Simulation summary

## YSn₃Sb₄ (space group Pm-3m, no. 221)
vdW-DF2 results
unit-cell volume (8 atoms): 271.0 Å³

## ThRh₂Ge₂ (space group I4/mmm, no. 139)
DFT (r2SCAN) results
cell volume: 181.1 Å³
number of atoms in the cell: 10
volume per atom: 18.11 Å³

## Zr₄AuN₂ (space group I4/mmm, no. 139)
DFT (r2SCAN) results
unit cell volume: 223.7 Å³
number of atoms in the cell: 14

## Ga4N3P (space group Pm)
DFT (PBEsol) results
unit cell volume (Z = 1): 106.4 Å³

## ordered Mg₀.₅Cd₀.₅Co₂O₃ (space group Cm, no. 8)
CHGNet 0.3.0 (machine-learned potential) results
remark: not the ground state
conventional cell volume: 311.2 Å³
number of atoms in the cell: 24

## SnSiGe₂ (space group P-4m2, no. 115)
MACE-MPA-0 (machine-learned potential) results
volume of the conventional unit cell: 99.98 Å³
number of formula units Z: 1
volume per atom: 25.00 Å³

## lithium indium telluride (LiInTe₂) (space group R-3m, no. 166)
PET-MAD-S 1.6 (machine-learned potential) results
cell volume (hexagonal axes): 324.9 Å³
number of formula units Z: 3

## ε-Cu3Sn (space group Pmmn)
DFT (r2SCAN) results
cell volume (8 atoms): 112.2 Å³